Ba3TaO6 in C2/m by r²SCAN → electric field gradient V_zz at Ta 6.73 ×10²¹ V/m², electric field gradient asymmetry η at the tantalum nucleus 0.63, modulus of the tantalum nuclear quadrupole coupling e²Qq/h 516 MHz, highest Ta NQR frequency 106 MHz